Simulation summary

We ran GFN1-xTB (tight binding) on orthorhombic Ga₂AlP₃ [#21] and found that its unit cell volume is 530.5 Å³, its number of atoms in the cell is 24 and its volume per atom is 22.10 Å³. When Pb2SSe [R-3m] is calculated with CHGNet 0.3.0 (machine-learned potential), the cell volume (hexagonal axes, 12 atoms) is 343.6 Å³ and the volume per atom is 28.63 Å³. When half-Heusler ThPtSn is calculated with AM05, the unit cell volume is 305.0 Å³ and the number of formula units Z is 4. We ran r2SCAN on rhombohedral Mo₃Cr₃Ge₂ [#155] and found that its cell volume V (hexagonal axes, 24 atoms) is 323.8 Å³ and its volume per atom is 13.49 Å³. We ran BEEF-vdW on monoclinic Hg₂Br₃I [#8] and found that its unit-cell volume is 506.6 Å³, its number of formula units Z is 2 and its volume per atom is 42.22 Å³. When orthorhombic lead(IV) oxide [#62] is calculated with SevenNet-l3i5 (machine-learned potential), the cell volume V (12 atoms) is 168.2 Å³. We ran MACE-MPA-0 (machine-learned potential) on rhombohedral NaNCO [#160] and found that its cell volume V (hexagonal axes, Z = 3) is 180.5 Å³. When monoclinic CuTaO₃ [#12] is calculated with r2SCAN, the cell volume V is 301.2 Å³ and the number of formula units Z is 4. When monoclinic CdHgZn₃Se₅ [#8] is calculated with PET-OMAD-S (machine-learned potential), the conventional cell volume (20 atoms) is 494.2 Å³. We ran r2SCAN on orthorhombic nickel orthoborate [#58] and found that its cell volume V is 198.9 Å³ and its number of atoms in the cell is 22. When hexagonal Zr₃Ti₃CoSeS [#174] is calculated with LDA, the unit cell volume is 142.3 Å³, the number of atoms in the cell is 9 and the volume per atom is 15.81 Å³. When rhombohedral PtNi [#166] is calculated with HSE06, the conventional cell volume (hexagonal axes, 6 atoms) is 81.52 Å³. When tetragonal copper zinc tin sulfide [#82] is calculated with CHGNet 0.3.0 (machine-learned potential), the unit cell volume is 325.7 Å³ and the number of atoms in the cell is 16. We ran r2SCAN on Fe2PtGe [P4/mmm] and found that its cell volume V is 54.40 Å³ and its number of formula units Z is 1. We ran r2SCAN on tetragonal NaLiSeO₄ [#82] and found that its cell volume V (14 atoms) is 205.7 Å³ and its volume per atom is 14.69 Å³. We ran r2SCAN on InCrCl6 [C2] and found that its unit-cell volume is 414.2 Å³ and its number of formula units Z is 2. We ran PBE on tetragonal TaNb₄OsSi₂ [#140] and found that its unit cell volume is 532.2 Å³ and its number of formula units Z is 4. When trigonal Sr₂NiF₆ [#147] is calculated with r²SCAN+U+rVV10, the unit cell volume (9 atoms) is 113.9 Å³. When trigonal magnesia [#156] is calculated with PBEsol, the unit cell volume (10 atoms) is 119.3 Å³. When monoclinic InV(PO₄)₂ [#12] is calculated with r²SCAN+U, the conventional cell volume is 274.8 Å³, the number of formula units Z is 2 and the volume per atom is 11.45 Å³. We ran r2SCAN on tetragonal gadolinium aluminate [#140] and found that its cell volume V (Z = 4) is 204.8 Å³. When monoclinic Rb₃InSi₅O₁₂(OH)₂ [#9] is calculated with r2SCAN, the volume of the unit cell (Z = 4) is 1430 Å³. When tetragonal LuIr₄B₄ [#86] is calculated with r2SCAN, the volume of the conventional unit cell (Z = 2) is 226.8 Å³ and the volume per atom is 12.60 Å³. When orthorhombic HfSn₂GeO₈ [#35] is calculated with r2SCAN, the unit cell volume (24 atoms) is 276.0 Å³.